First-principles data

- Zr2WZn [P4/mmm]: DFT (r2SCAN) energy above hull 131 meV/atom, cohesive energy 5.29 eV/atom, states at Fermi level 0.83 per eV per atom, unenhanced Sommerfeld coefficient 7.88 mJ/(mol K²), density 9.55 g/cm³, formation energy with spin-orbit coupling -0.069 eV/atom
- Ni8Zn2As [Immm]: DFT (r2SCAN) energy above hull 88 meV/atom, cohesive energy 3.99 eV/atom, states at Fermi level 0.75 per eV per atom, unenhanced Sommerfeld coefficient 19.4 mJ/(mol K²), density 8.80 g/cm³